First-principles data

Au₃SbSr₄ [I4/mmm, no. 139] (+2% biaxial strain parallel to (001), zero out-of-plane strain) was studied in r²SCAN, where its average nearest-neighbor distance equals 3.351 Å, its smallest first-neighbour distance of antimony equals 3.427 Å and its longest Sb bond length in the first coordination shell equals 3.427 Å. Within r²SCAN, the (001) surface plane of CuLaZr [Cmcm, no. 63] (d_slab = 9.9 Å) is found to have an average nearest-neighbor distance of 2.808 Å, a vertical distance between the film's topmost and bottommost nuclei of 7.717 Å and a shortest interatomic distance of 2.727 Å. Ir₂Ta [Fd3̄m, no. 227] (keeping the TaCo₂ lattice) was studied in r²SCAN, where its average nearest-neighbor distance equals 2.525 Å and its average Ir-site bond length (6 nearest neighbors) equals 2.388 Å. RbLiBr2 [Immm] (+1.5% uniaxial strain along [100], other dimensions held) was studied in r²SCAN, where its average nearest-neighbor distance equals 2.769 Å, its smallest first-neighbour distance of bromine equals 2.507 Å and its longest Br bond length in the first coordination shell equals 2.594 Å.